Computed values

formula & space group & functional & result \\
\hline
Lu$_4$Cu$_3$ZnO$_{12}$ & Pm & r²SCAN & conventional cell volume 233.0 Å³; number of formula units Z 1 \\
MgZn2CdTe2Se2 & Pm & PET-MAD-S 1.6+D3(BJ) (machine-learned potential) & unit-cell volume 220.7 Å³; number of formula units Z 1; volume per atom 27.58 Å³ \\
titanium disilicide & Fm$\bar{3}$m & GGA-PBE & unit-cell volume 210.8 Å³; number of atoms in the cell 12 \\
LuZnGa5 & P4/mmm & BEEF-vdW & cell volume (7 atoms) 137.1 Å³ \\
HfZr$_2$RuN$_4$ & I4/mmm & PET-OMat-S (machine-learned potential) & cell volume V 185.7 Å³; number of atoms in the cell 16 \\
LiSr$_2$NiN$_2$ & Pmmm & HSE06 & unit cell volume (Z = 1) 104.0 Å³ \\
CdSn$_4$SeTe$_4$ & I4mm & PET-OMAD-S (machine-learned potential) & unit cell volume (20 atoms) 584.1 Å³; volume per atom 29.21 Å³ \\
Na$_8$Ni$_5$O$_{10}$ & Cm & PBE+U & conventional cell volume (Z = 2) 611.8 Å³ \\
MnCu$_2$NiTe$_4$ & P$\bar{4}$2m & GGA-PBEsol & cell volume 183.9 Å³; number of atoms in the cell 8 \\
sodium niobate & Fd$\bar{3}$m & r²SCAN & unit-cell volume 1127 Å³; number of formula units Z 16; volume per atom 14.09 Å³ \\
AlB2-type tantalum diboride & P6/mmm & r²SCAN & unit cell volume 27.42 Å³; number of atoms in the cell 3; volume per atom 9.141 Å³ \\
Pd$_2$NiAl$_3$ & P4/mmm & SOGGA & volume of the conventional unit cell 79.42 Å³; number of formula units Z 1 \\
PbSnHfTiO$_6$ & F$\bar{4}$3m & GGA-PBEsol & unit-cell volume (Z = 4) 516.9 Å³ \\
V$_9$O$_{22}$ & P2$_1$/m & r²SCAN+U & volume of the conventional unit cell 760.1 Å³; number of formula units Z 2 \\
Nb$_2$RuCo & P4/mmm & HISS & volume of the conventional unit cell 58.76 Å³; number of atoms in the cell 4 \\
InCo$_2$Sb & P$\bar{6}$m2 & GGA-PBE & volume of the unit cell 70.10 Å³; number of atoms in the cell 4; volume per atom 17.53 Å³ \\
CaLuAgTe$_3$ & Pnma & r²SCAN+rVV10 & volume of the conventional unit cell 689.8 Å³; number of atoms in the cell 24 \\
Ge$_2$PtSe$_6$ & C2/m & rVV10 & cell volume V 414.0 Å³; number of atoms in the cell 18 \\
RbScO$_2$ & P4/nmm & PET-OMAD-S (machine-learned potential) & cell volume V (8 atoms) 138.2 Å³; volume per atom 17.27 Å³ \\
Cs$_2$Pd$_3$Si$_3$ & P$\bar{6}$2m & GGA-PBEsol & volume of the unit cell (Z = 1) 219.8 Å³; volume per atom 27.47 Å³ \\
Cd4SnS5 & Imm2 & BEEF-vdW & cell volume V (Z = 2) 563.8 Å³; volume per atom 28.19 Å³ \\
Hf$_4$Ru$_5$Al & P4/mmm & r²SCAN & cell volume V (Z = 1) 161.8 Å³; volume per atom 16.18 Å³ \\
AgP$_2$NbSe$_6$ & C2 & PBE+D3(BJ) & volume of the unit cell 461.1 Å³; number of atoms in the cell 20; volume per atom 23.05 Å³ \\
CoSn-type iron monostannide & - & r²SCAN & cell volume V (6 atoms) 110.0 Å³; volume per atom 18.34 Å³ \\
rock-salt barium sulfide & Fm$\bar{3}$m & HSEsol & unit cell volume 255.5 Å³; number of atoms in the cell 8 \\
NiAs-type BeTe & P63/mmc & r²SCAN & cell volume 77.64 Å³; number of atoms in the cell 4; volume per atom 19.41 Å³ \\
AuAgIn$_4$ & P4/mmm & r²SCAN+SOC & unit-cell volume (6 atoms) 142.0 Å³ \\
GaAl3PBi3 & Cm & HSE06 & unit cell volume 458.8 Å³; number of formula units Z 2; volume per atom 28.67 Å³ \\
V$_2$Cu & P$\bar{3}$m1 & GGA-PBEsol & unit cell volume (6 atoms) 75.87 Å³ \\
NbB3 & C2/c & r²SCAN & conventional cell volume 276.8 Å³; number of formula units Z 8; volume per atom 8.650 Å³ \\
HfZrS$_2$Se$_2$ & P3m1 & PET-MAD-S 1.6+D3(BJ) (machine-learned potential) & unit-cell volume 142.9 Å³; number of formula units Z 1 \\
ordered Ga$_2$Sb$_{0.5}$P$_{0.5}$Bi & I$\bar{4}$ & MACE-MPA-0 (machine-learned potential) & cell volume (16 atoms) 455.0 Å³ \\